orthorhombic AgI$_4$Li$_3$ (Amm2) by PBEsol+D3(BJ) (remark: doubtful: it includes the strain energy of another functional's geometry) → ΔE vs. I-42m order 0.108 meV per atom